r2SCAN meta-GGA run on RhAs2 [P2_1/c, #14], calculated at 300 K finished: phonon frequency at which cumulative κ_lat reaches 50% of the total = 85 1/cm, phonon frequency at which cumulative κ_lat reaches 90% of the total = 177 1/cm
r2SCAN+rVV10 run on Ca3AlSb3 [Pnma, #62], calculated at 600 K finished: phonon frequency at which cumulative κ_lat reaches 50% of the total = 41 1/cm, phonon frequency at which cumulative κ_lat reaches 90% of the total = 88 1/cm
r2SCAN meta-GGA run on Mg3Ta2O8 [C2/c, #15], calculated at 600 K finished: phonon frequency at which cumulative κ_lat reaches 50% of the total = 47 1/cm, phonon frequency at which cumulative κ_lat reaches 90% of the total = 255 1/cm
r2SCAN meta-GGA run on SiN2 [Pa-3, #205], calculated at 600 K finished: phonon frequency at which cumulative κ_lat reaches 50% of the total = 313 1/cm, phonon frequency at which cumulative κ_lat reaches 90% of the total = 601 1/cm
r2SCAN meta-GGA run on Na3AlP2 [Ibam, #72], calculated at 300 K finished: phonon frequency at which cumulative κ_lat reaches 50% of the total = 70 1/cm, phonon frequency at which cumulative κ_lat reaches 90% of the total = 260 1/cm
r2SCAN meta-GGA run on CuMg2V2O8 [P2_1/c, #14], calculated at 600 K finished: phonon frequency at which cumulative κ_lat reaches 50% of the total = 69 1/cm, phonon frequency at which cumulative κ_lat reaches 90% of the total = 242 1/cm
r2SCAN meta-GGA run on Ba3WO6 [P-1], at 300 K finished: phonon frequency at which cumulative κ_lat reaches 50% of the total = 40 1/cm, phonon frequency at which cumulative κ_lat reaches 90% of the total = 319 1/cm
r2SCAN meta-GGA run on clinopyroxene ZnSiO3 [C2/c, #15], calculated at 300 K finished: phonon frequency at which cumulative κ_lat reaches 50% of the total = 93 1/cm, phonon frequency at which cumulative κ_lat reaches 90% of the total = 436 1/cm
r2SCAN+rVV10 run on ordered Hf0.5Ti0.5S2 [P2/m, #10], calculated at 300 K finished: phonon frequency at which cumulative κ_lat reaches 50% of the total = 41 1/cm, phonon frequency at which cumulative κ_lat reaches 90% of the total = 134 1/cm
r2SCAN+rVV10 run on K3AuSe2 [R-3c, #167], calculated at 300 K finished: phonon frequency at which cumulative κ_lat reaches 50% of the total = 24 1/cm, phonon frequency at which cumulative κ_lat reaches 90% of the total = 66 1/cm
r2SCAN meta-GGA run on Sr3Ga2N4 [C2/c], at 300 K finished: phonon frequency at which cumulative κ_lat reaches 50% of the total = 54 1/cm, phonon frequency at which cumulative κ_lat reaches 90% of the total = 147 1/cm
r2SCAN+rVV10 run on Ca3SnTe4 [P4/mmm, #123], calculated at 300 K finished: phonon frequency at which cumulative κ_lat reaches 50% of the total = 55 1/cm, phonon frequency at which cumulative κ_lat reaches 90% of the total = 95 1/cm
r2SCAN meta-GGA run on MoTe2O7 [P21/c], at 600 K finished: phonon frequency at which cumulative κ_lat reaches 50% of the total = 35 1/cm, phonon frequency at which cumulative κ_lat reaches 90% of the total = 357 1/cm
r2SCAN meta-GGA run on Cu2HgGeSeS3 [Cm, #8], calculated at 300 K finished: phonon frequency at which cumulative κ_lat reaches 50% of the total = 26 1/cm, phonon frequency at which cumulative κ_lat reaches 90% of the total = 84 1/cm
r2SCAN+U run on MnCrTi(PO4)3 [R3c], at 300 K finished: phonon frequency at which cumulative κ_lat reaches 50% of the total = 70 1/cm, phonon frequency at which cumulative κ_lat reaches 90% of the total = 188 1/cm
r2SCAN meta-GGA run on VAl10 [Fd-3m], at 300 K finished: phonon frequency at which cumulative κ_lat reaches 50% of the total = 64 1/cm, phonon frequency at which cumulative κ_lat reaches 90% of the total = 231 1/cm
r2SCAN meta-GGA run on In2TiO5 [Pnma, #62], calculated at 300 K finished: phonon frequency at which cumulative κ_lat reaches 50% of the total = 60 1/cm, phonon frequency at which cumulative κ_lat reaches 90% of the total = 196 1/cm
r2SCAN+U run on Fe3B7O14 [Cc, #9], calculated at 600 K finished: phonon frequency at which cumulative κ_lat reaches 50% of the total = 79 1/cm, phonon frequency at which cumulative κ_lat reaches 90% of the total = 236 1/cm
r2SCAN+rVV10 run on InAlSb2 [R3m], at 300 K finished: phonon frequency at which cumulative κ_lat reaches 50% of the total = 40 1/cm, phonon frequency at which cumulative κ_lat reaches 90% of the total = 84 1/cm
r2SCAN+U run on Sr3V(BO3)3 [R-3], at 300 K finished: phonon frequency at which cumulative κ_lat reaches 50% of the total = 61 1/cm, phonon frequency at which cumulative κ_lat reaches 90% of the total = 159 1/cm
r2SCAN meta-GGA run on LaYO3 [Ibca, #73], calculated at 600 K finished: phonon frequency at which cumulative κ_lat reaches 50% of the total = 45 1/cm, phonon frequency at which cumulative κ_lat reaches 90% of the total = 127 1/cm
r2SCAN meta-GGA run on AlCr4S8 [F-43m, #216], calculated at 600 K finished: phonon frequency at which cumulative κ_lat reaches 50% of the total = 60 1/cm, phonon frequency at which cumulative κ_lat reaches 90% of the total = 164 1/cm
r2SCAN meta-GGA run on AgCuAl2S4 [I-42m, #121], calculated at 300 K finished: phonon frequency at which cumulative κ_lat reaches 50% of the total = 60 1/cm, phonon frequency at which cumulative κ_lat reaches 90% of the total = 205 1/cm
r2SCAN+rVV10 run on ordered Mg0.5Hg0.5Te [Pmn2_1, #31], calculated at 300 K finished: phonon frequency at which cumulative κ_lat reaches 50% of the total = 17 1/cm, phonon frequency at which cumulative κ_lat reaches 90% of the total = 70 1/cm